Within r²SCAN, Ta6Rh5Pd (space group Immm) is found to have an energy above the convex hull of 35 meV/atom, a cohesive energy of 7.05 eV atom⁻¹, a density of states at the Fermi energy of 0.69 per eV per atom, a γ_band of 19.4 mJ/(mol K²), a volumetric mass density of 15.08 g/cc and a formation energy E_f calculated with spin–orbit coupling (SOC) of -0.470 eV atom⁻¹.

gamma′-TiCo₃ was studied in PBEsol+DMFT, where its Sommerfeld coefficient γ equals 24.916 mJ/(mol K²).

TaMn4Cd (space group F-43m) was studied in PBEsol+DMFT, where its Sommerfeld coefficient γ equals 42.576 mJ/(mol K²).

Within PET-OMAD-S (machine-learned potential), zinc-blende aluminum nitride (AlN) is found to have an average linear thermal expansion coefficient at 300 K of 3.193 10⁻⁶/K, a Grüneisen coefficient at a temperature of 300 K of 0.764, a constant-pressure heat capacity (Cp) at 300 K of 30.90 J/(mol K) and a 298.15 K entropy of 21.14 J/(mol K). Experiment gives AlN (P63mc) a linear thermal expansion coefficient of 4 10⁻⁶/K (298 to 473 K), a heat capacity of 29.2 J/(mol K) and a standard entropy of 20.2 J/(mol K) (single crystal, 298 K).

Al4 Ni1 Rh1 Sc2 (space group Amm2) was studied in r²SCAN, where its energy above the convex hull equals 27 meV/atom, its cohesive energy equals 4.84 eV atom⁻¹, its density of states at the Fermi energy equals 0.57 per eV per atom, its γ_band equals 10.80 mJ/(mol K²) and its volumetric mass density equals 4.55 g/cc.

Mg2 Pd1 Y3 (space group P4/mmm) was studied in PBEsol+DMFT, where its Sommerfeld coefficient γ equals 15.498 mJ/(mol K²).

Cr5 Mo1 (space group Cmmm) was studied in r²SCAN, where its energy above the convex hull equals 80 meV/atom, its cohesive energy equals 3.76 eV atom⁻¹, its density of states at the Fermi energy equals 0.19 per eV per atom, its γ_band equals 2.70 mJ/(mol K²) and its volumetric mass density equals 7.38 g/cc.

Heusler ScCo₂Sn (at a pressure of 15 GPa) was studied in PBEsol+DMFT, where its Sommerfeld coefficient γ equals 28.412 mJ/(mol K²).

Co2 Ga1 Y2 (space group Immm) was studied in r²SCAN, where its energy above the convex hull equals 70 meV/atom, its cohesive energy equals 4.43 eV atom⁻¹, its density of states at the Fermi energy equals 0.35 per eV per atom, its γ_band equals 4.15 mJ/(mol K²) and its volumetric mass density equals 6.44 g/cc.

Within PBEsol+DMFT, Ir1 Rh2 V1 Y2 (space group C2/m) is found to have a Sommerfeld coefficient γ of 10.116 mJ/(mol K²).

Within PBEsol+DMFT, ordered MoAs₀.₅P₀.₅ (space group Pmm2) is found to have a Sommerfeld coefficient γ of 2.248 mJ/(mol K²).

Within r2SCAN+rVV10, In2 Se4 Te1 (space group I4/m) is found to have a S_vib at 50 K of 51.8 J/(mol K), a S_vib at 100 K of 123.9 J/(mol K), a S_vib at 200 K of 226.8 J/(mol K), a S_vib at 298 K of 292.6 J/(mol K), a S_vib at 600 K of 412.3 J/(mol K) and a S_vib at 1000 K of 500.5 J/(mol K).

Ag2 Ca1 Mg5 (space group Immm) was studied in r²SCAN, where its energy above the convex hull equals 38 meV/atom, its cohesive energy equals 2.18 eV atom⁻¹, its density of states at the Fermi energy equals 0.44 per eV per atom, its γ_band equals 8.32 mJ/(mol K²) and its volumetric mass density equals 3.35 g/cc.

Within r²SCAN, Ca1 Mg3 O12 Si4 (space group C2) is found to have a S_vib at 50 K of 8 J/(mol K), a S_vib at 100 K of 48 J/(mol K), a S_vib at 200 K of 164 J/(mol K), a S_vib at 298 K of 278 J/(mol K), a S_vib at 600 K of 548 J/(mol K) and a S_vib at 1000 K of 780 J/(mol K).

bismuth metasilicate (Bi₂SiO₅) (space group Cmc2₁) was studied in r2SCAN+rVV10, harmonic, where its high-to-low edge ratio of the lowest-lying vibrational band gap at the r2SCAN level (1 if no gap opens) equals 1.28, its ZPVE (r²SCAN) equals 68.7 meV/atom and its S_vib(298 K, r2SCAN) equals 181.6 J/(mol K).

Ag1 Ti2 (space group I4/mmm) was studied in PBEsol+DMFT, where its Sommerfeld coefficient γ equals 5.139 mJ/(mol K²).

Within PET-MAD, harmonic, at constant volume, on a structure that the potential relaxed and DFT didn't, Bi1 Se5 Sr2 Y1 (space group C2/m) is found to have a harmonic phonon heat capacity at 298 K calculated with a machine-learned potential of 217.8 J/(mol K).

Within r2SCAN+rVV10, harmonic, Al1 La3 O1 (space group Pm3̄m) is found to have a high-to-low edge ratio of the lowest-lying vibrational band gap at the r2SCAN level (1 if no gap opens) of 1.66, a ZPVE (r²SCAN) of 30.1 meV/atom and a S_vib(298 K, r2SCAN) of 184.0 J/(mol K).

Within r²SCAN, Ge4 Sn2 V6 Y1 (space group P6/mmm) is found to have an energy above the convex hull of 71 meV/atom, a cohesive energy of 4.56 eV atom⁻¹, a density of states at the Fermi energy of 0.26 per eV per atom, a γ_band of 8.1 mJ/(mol K²), a volumetric mass density of 7.16 g/cc and a formation energy E_f calculated with spin–orbit coupling (SOC) of -0.392 eV atom⁻¹.

Ir1 Mg2 Zr1 (space group F4̄3m) was studied in r²SCAN, where its energy above the convex hull equals 87 meV/atom, its cohesive energy equals 4.49 eV atom⁻¹, its density of states at the Fermi energy equals 1.30 per eV per atom, its γ_band equals 12.24 mJ/(mol K²), its volumetric mass density equals 7.75 g/cc and its formation energy E_f calculated with spin–orbit coupling (SOC) equals -0.425 eV atom⁻¹.

CuS2O5 (space group C2/c) was studied in r2SCAN+rVV10, where its heat capacity Cv at 50 K equals 32.0 J/(mol K), its heat capacity Cv at 100 K equals 63.2 J/(mol K), its heat capacity Cv at 200 K equals 112.0 J/(mol K), its heat capacity Cv at 298 K equals 140.0 J/(mol K), its heat capacity Cv at 600 K equals 176.8 J/(mol K) and its heat capacity Cv at 1000 K equals 190.4 J/(mol K).

Co3PtNi4 (space group Cm) was studied in PBEsol+DMFT, where its Sommerfeld coefficient γ equals 152.56 mJ/(mol K²).

Bi1 Cu1 O3 (space group Pnma) was studied in PBEsol+DMFT, where its Sommerfeld coefficient γ equals 6.640 mJ/(mol K²).

Within r²SCAN, Cu1 Ga1 Zr1 (space group P6̄m2) is found to have an energy above the convex hull of 0.0 meV/atom, a cohesive energy of 4.65 eV atom⁻¹, a density of states at the Fermi energy of 0.24 per eV per atom, a γ_band of 1.71 mJ/(mol K²) and a volumetric mass density of 7.53 g/cc.